crystal, space group, measured, functional, remark, result
monoclinic ordered GeSe₀.₅S₀.₅, P2₁/m, -, optB86b-vdW, -, calculated density 4.83 g/cm^3; energy above the convex hull of competing phases 9 meV per atom
non-crystalline Ta₀.₇₄Al₀.₂₆O₂.₂₄, -, -, r2SCAN+rVV10, a learned potential made the glass, mass density (ρ) 6.723 g/cm^3; E 91.802 GPa; mean cation coordination number 5.293; avg. bond length 1.917 angstrom; ΔE_form -3.052 eV atom⁻¹
rhombohedral SiB₆, R3̄m, SiB6 (phase not stated): density = 2.43 g/cm³, r²SCAN, -, calculated density 2.38 g/cm^3
NaNpO4, C2/m, -, r2SCAN+U, -, calculated density 6.23 g/cm^3
In3C2, P4/mmm, -, r²SCAN, -, calculated density 5.57 g/cm^3; energy above the convex hull of competing phases 277 meV per atom; cohesive energy E_c 4.21 eV atom⁻¹; DOS at the Fermi level 0.32 per eV per atom
non-crystalline La₀.₃₃Ta₀.₂₉Ti₀.₂Ge₀.₁₈O₁.₉₈, -, -, r2SCAN+rVV10, a learned potential made the glass, mass density (ρ) 6.13 g/cm^3
cubic Ni₇VSi₁₆, Fm3̄m, -, r²SCAN, -, calculated density 4.76 g/cm^3; energy above the convex hull of competing phases 78 meV per atom; cohesive energy E_c 4.95 eV atom⁻¹; DOS at the Fermi level 0.21 per eV per atom
orthorhombic Au₂BaGeTe₄, I222, -, r2SCAN+rVV10, -, calculated density 7.05 g/cm^3
non-crystalline Si₀.₅₄La₀.₄B₀.₀₆O₁.₇₇, -, -, r2SCAN+rVV10, a learned potential made the glass, mass density (ρ) 4.25 g/cm^3
orthorhombic ordered Ba₁.₅Sr₀.₅In, Pmc2₁, -, r²SCAN, -, calculated density 4.66 g/cm^3
tetragonal TiSrC, P4/nmm, -, r²SCAN, -, calculated density 3.14 g/cm^3; energy above the convex hull of competing phases 32 meV per atom; cohesive energy E_c 5.32 eV atom⁻¹; DOS at the Fermi level 0.35 per eV per atom
orthorhombic Pt₅Mn, Cmmm, -, r²SCAN, -, calculated density 18.76 g/cm^3; energy above the convex hull of competing phases -4 meV per atom; DOS at the Fermi level 0.79 per eV per atom
monoclinic TiSrBaF₆, Pc, -, r2SCAN+U, -, calculated density 4.55 g/cm^3; energy above the convex hull of competing phases 59 meV per atom
non-crystalline Sb₀.₃₇Te₀.₅₅Se₀.₀₈, -, -, r2SCAN+rVV10, a learned potential made the glass, mass density (ρ) 5.818 g/cm^3; E 20.937 GPa; mean coordination number ⟨r⟩ 2.707; avg. bond length 2.880 angstrom; ΔE_form -0.019 eV atom⁻¹
orthorhombic NiYO₃, -, -, r²SCAN, -, calculated density 6.18 g/cm^3; energy above the convex hull of competing phases -52 meV per atom; cohesive energy E_c 5.98 eV atom⁻¹
triclinic Ti₅O₉, P1, "Ti5O9 (triclinic, P-1): density = 4.31 g/cm³ (X-ray density)", r2SCAN+U, -, calculated density 4.25 g/cm^3